We ran DFT-LDA on cubic Fe3Ge (#223) and found that its unit cell volume (8 atoms) is 89.05 Å³.
When orthorhombic BaCuLuTe3 (#63) is calculated with r2SCAN+rVV10, the unit cell volume (24 atoms) is 721.2 Å³.
We ran HSE06 hybrid DFT on γ-In2Se3 (P61) and found that its unit cell volume is 907.2 Å³ and its number of formula units Z is 6.
We ran HSE06 hybrid DFT on orthorhombic Al2BeMnO6 (#33) and found that its unit cell volume (40 atoms) is 337.2 Å³.
When trigonal B3W3Zr2 (#164) is calculated with r2SCAN meta-GGA, the unit cell volume (16 atoms) is 220.6 Å³.
We ran HSE06 hybrid DFT on tetragonal Cu2GaSe4Tl (#121) and found that its unit cell volume is 381.3 Å³ and its number of atoms in the cell is 16.
When monoclinic BaP3 (#14) is calculated with r2SCAN meta-GGA, the unit cell volume (Z = 4) is 407.2 Å³.
We ran optB88-vdW on tetragonal Cd2InLiTe4 (#121) and found that its unit cell volume is 561.6 Å³ and its number of atoms in the cell is 16.
When rhombohedral In7P3Sb4 (#160) is calculated with DFT (PBEsol), the unit cell volume (hexagonal axes, Z = 3) is 1281 Å³.
When orthorhombic InSe (#58) is calculated with PET-OMAD-S (machine-learned potential), the unit cell volume (Z = 4) is 204.7 Å³.
We ran r2SCAN meta-GGA on hexagonal AuNdSn (#186) and found that its unit cell volume (6 atoms) is 150.1 Å³ and its volume per atom is 25.01 Å³.
When In2Al3N5 (R-3m) is calculated with DFT (PBEsol), the unit cell volume (hexagonal axes) is 299.8 Å³ and the number of formula units Z is 3.
We ran DFT (PBEsol) on hexagonal Ag5Rb (#191) and found that its unit cell volume (6 atoms) is 129.7 Å³.
We ran DFT-LDA on Zr3VC2N2 (P-6m2) and found that its unit cell volume is 88.11 Å³ and its number of formula units Z is 1.
We ran DFT (PBEsol) on Mg3Zn4Cd2Se9 (Cm) and found that its unit cell volume (36 atoms) is 893.5 Å³ and its volume per atom is 24.82 Å³.
We ran BEEF-vdW on ScBi2S4Br (C2/m) and found that its unit cell volume (Z = 2) is 424.6 Å³.